| formula | space group | functional | result |
|---|---|---|---|
| Sr2RhPtZn6 | Fm-3m | r²SCAN | ωp 3.72 eV; rms band velocity at the Fermi level 6.29 ×10⁵ m/s; λ × ρ0 24.8 ×10⁻¹⁶ Ω m² |
| Cm AlGa3N4(010) [wurtzite (11-20)] on P63/mmc WSe2(0001) | - | r²SCAN+rVV10 | work of separation 0.369 J/m²; shortest interfacial contact distance 3.07 Å; interfacial dipole shift 0.362 eV |